BEEF-vdW run on Ca₂SrC₃S (space group P2₁, #4) finished: volume of the unit cell = 260.8 Å³, number of atoms in the cell = 14
PET-OMat-S (machine-learned potential) run on rock-salt RbF (space group Fm-3m) finished: cell volume V (Z = 4) = 189.2 Å³, volume per atom = 23.65 Å³
MACE-MPA-0 (machine-learned potential) run on PbCaZrSnO6 (space group F-43m) finished: conventional cell volume = 567.0 Å³, number of atoms in the cell = 40
hybrid DFT (HSE06) run on TiGe3O8 (space group C2) finished: conventional cell volume = 417.6 Å³, number of atoms in the cell = 24